FrHCl$_{2}$ (Immm) | r2SCAN+rVV10 | nearest-neighbour bond length d(H–Cl): 1.55 Å | nearest-neighbour bond length d(Fr–Cl): 3.57 Å
Si$_{0.52}$Ca$_{0.48}$O$_{x}$ glass | DFT (r2SCAN) (remark: a learned potential made the glass) | total dielectric constant (electronic + ionic): 8.350
Na$_{2}$HfI$_{6}$ (R$\bar{3}$), 2D sheet, number of layers: 3 | PET-OMat-S+D3(BJ) (machine-learned potential) | cleaving energy: 0.22 J m⁻²
ZnP$_{2}$ (R3m), biaxially strained by -1% in the (11$\bar{2}$0) plane | DFT (PBEsol) | density of states within about 0.2 eV of the Fermi energy: 0.306 states/eV per atom | Fermi-surface average of v$_{F}$: 9.824 10⁵ m/s | energy relative to the unstrained structure: 1.674 meV/atom | average in-plane stress (tensile positive): -1.677 GPa